DFT results

[LDA] La2Ni3MnPb4 (P-4m2) (remark: not the ground state; doubtful): spin polarization ratio near the Fermi energy = -3.01 %
[PBEsol] NbRu2Fe (I4/mmm, #139): spin polarization ratio near the Fermi energy = -22.98 %, highest spin moment of any atom = 3.175 μ_B
[PBEsol] FePt3Ni4 (Immm, #71), (010) slab, 9.4 Å thick film (remark: doubtful): spin polarization ratio near the Fermi energy = -47.50 %
[HSE06] MnFe8Pt2Pd (Amm2, #38), +6.75% shear, axes [001] and [010] (remark: not the ground state): spin polarization ratio near the Fermi energy = -52.13 %, highest spin moment of any atom = 4.097 μ_B
[MS-PBEl] Sr3MnN3 (P6_3/m, #176), biaxially strained by +1% in the (0001) plane (remark: doubtful): spin polarization ratio near the Fermi energy = 70.40 %
[MS-B86bl] Co4IrAl5 (P4/mmm, #123) (remark: doubtful): spin polarization ratio near the Fermi energy = -6.38 %, highest spin moment of any atom = 0.450 μ_B
[mBEEF] CrRu5Si4 (P4/mmm) (remark: not the ground state; doubtful): spin polarization ratio near the Fermi energy = 54.66 %
[PBEsol] NbRhCo2 (P4/mmm), Fe substituting for Rh, 1 in 8: spin polarization ratio near the Fermi energy = -3.46 %, total magnetization of the cell = 2.008 μ_B, highest spin moment of any atom = 1.490 μ_B